Calculations on amorphous Al2O3–Y2O3 (69 mol% Al2O3, 31 mol% Y2O3) with r2SCAN+rVV10 (remark: a learned potential made the glass) yield an average Z*(Al) of 2.71 e, an average Z*(O) of -1.99 e and an average Z*(Y) of 3.62 e.
Calculations on amorphous Sb25Ge21Se54 with r2SCAN+rVV10 (remark: a learned potential made the glass) yield an average Z*(Ge) of 2.29 e, an average Z*(Sb) of 2.24 e and an average Z*(Se) of -1.91 e.
Calculations on amorphous Ge16S84 (at.%) with r2SCAN+rVV10 (remark: a learned potential made the glass) yield an average Z*(Ge) of 2.36 e and an average Z*(S) of -0.45 e.
With r2SCAN+rVV10, we obtain for amorphous O57.14Al28.57Mg14.29 (remark: a learned potential made the glass) an average Z*(Al) of 2.65 e, an average Z*(Mg) of 1.99 e and an average Z*(O) of -1.82 e.
With r2SCAN+rVV10, we obtain for amorphous Ta2O5–Al2O3–GeO2 (41.5 mol% Ta2O5, 21.1 mol% Al2O3, 37.4 mol% GeO2) (remark: a learned potential made the glass) an average Z*(Al) of 3.15 e, an average Z*(Ge) of 3.67 e, an average Z*(O) of -2.13 e and an average Z*(Ta) of 5.61 e.
Calculations on amorphous ZnO–SnO2–Ga2O3 (59.5 mol% ZnO, 32.4 mol% SnO2, 8.1 mol% Ga2O3) with r2SCAN+rVV10 (remark: a learned potential made the glass) yield an average Z*(Ga) of 2.92 e, an average Z*(O) of -2.05 e, an average Z*(Sn) of 3.94 e and an average Z*(Zn) of 2.17 e.
With r2SCAN+rVV10, we obtain for amorphous MgO–Al2O3–SiO2 (62.5 mol% MgO, 25 mol% Al2O3, 12.5 mol% SiO2) (remark: a learned potential made the glass) an average Z*(Al) of 2.60 e, an average Z*(Mg) of 2.00 e, an average Z*(O) of -1.80 e and an average Z*(Si) of 3.02 e.
Calculations on amorphous Si0.61Al0.24Ca0.15O1.35N0.26 with r2SCAN+rVV10 (remark: a learned potential made the glass) yield an average Z*(Al) of 2.62 e, an average Z*(Ca) of 2.37 e, an average Z*(N) of -2.08 e, an average Z*(O) of -1.76 e and an average Z*(Si) of 3.16 e.
With r2SCAN+rVV10, we obtain for amorphous Si78B22 oxynitride with 70% N (remark: a learned potential made the glass) an average Z*(B) of 2.13 e, an average Z*(N) of -2.27 e, an average Z*(O) of -1.94 e and an average Z*(Si) of 3.30 e.
With r2SCAN+rVV10, we obtain for amorphous Hf78W22 oxide (remark: a learned potential made the glass) an average Z*(Hf) of 5.05 e, an average Z*(O) of -2.31 e and an average Z*(W) of 5.35 e.
With r2SCAN+rVV10, we obtain for amorphous Zr87Hf13 oxide (remark: a learned potential made the glass) an average Z*(Hf) of 5.15 e, an average Z*(O) of -2.60 e and an average Z*(Zr) of 5.20 e.
With r2SCAN+rVV10, we obtain for amorphous Si0.8Ca0.2O0.83N0.65 (remark: a learned potential made the glass) an average Z*(Ca) of 2.42 e, an average Z*(N) of -2.23 e, an average Z*(O) of -1.88 e and an average Z*(Si) of 3.14 e.